When Cs2HgO2 (I4/mmm) (carriers: electrons) is calculated with PBEsol, with HSE06's band energies, the acoustic-phonon resistivity share ρ<sub>ac</sub>/ρ for electrons (nearest 5%) is 0.0 % and the electron density-of-states effective mass (HSE06) is 2.79 m_0.